Computed values

We ran r2SCAN on Sn2AgPt9 [P4/mmm] and found that its N(EF) is 0.80 per eV per atom. When LaAuGa4 [P21/m] is calculated with r2SCAN, the N(EF) is 0.36 per eV per atom. When Ga6CuBa [P4/mmm] is calculated with r2SCAN, the N(EF) is 0.24 per eV per atom. When Ni3CaGe2 [P6_3/mmc] is calculated with r2SCAN, the N(EF) is 0.45 per eV per atom. When Al2NiLa8 [C2/m] is calculated with r2SCAN, the N(EF) is 0.96 per eV per atom. When Sc3Co7B2 [R-3m] is calculated with r2SCAN, the N(EF) is 0.46 per eV per atom. When Ga8Mg [I4/mmm] is calculated with r2SCAN, the N(EF) is 0.35 per eV per atom. We ran r2SCAN on Ga4Nb3Ti [Pmn2_1] and found that its N(EF) is 0.40 per eV per atom. We ran r2SCAN on TiPaLi2Se4 [P2/m] and found that its N(EF) is 0.037 per eV per atom. When La6InGa5 [Immm] is calculated with r2SCAN, the N(EF) is 0.43 per eV per atom. We ran r2SCAN on Zn3Fe2 [I4/mmm] and found that its N(EF) is 0.39 per eV per atom. We ran r2SCAN on VNb5Ta2 [I4/mmm] and found that its N(EF) is 1.26 per eV per atom. We ran r2SCAN on CaSc2 [P4/nmm] and found that its N(EF) is 0.97 per eV per atom. We ran r2SCAN on Sc2Gd2Ge2C [I4/mmm] and found that its N(EF) is 0.069 per eV per atom. We ran r2SCAN on ZrFe4Sn [F-43m] and found that its N(EF) is 0.98 per eV per atom. We ran r2SCAN on Pd3NiHf2 [P4mm] and found that its N(EF) is 0.64 per eV per atom. We ran r2SCAN on Mn3VTa2 [P4/mmm] and found that its N(EF) is 0.24 per eV per atom. We ran r2SCAN on Ga7In2 [P-31m] and found that its N(EF) is 0.36 per eV per atom. We ran r2SCAN on FeYLa2Ca [P4/mmm] and found that its N(EF) is 0.87 per eV per atom. We ran r2SCAN on BaMg2PdGa [P4/mmm] and found that its N(EF) is 0.31 per eV per atom. When Y2PtSi3 [P6/mmm] is calculated with r2SCAN, the N(EF) is 0.36 per eV per atom. We ran r2SCAN on Bi2AlTi4 [I4/mcm] and found that its N(EF) is 0.52 per eV per atom. We ran r2SCAN on Pd5Sb [C2/m] and found that its N(EF) is 0.47 per eV per atom. When Fe2U3Ge7 [Cmmm] is calculated with r2SCAN, the N(EF) is 0.60 per eV per atom.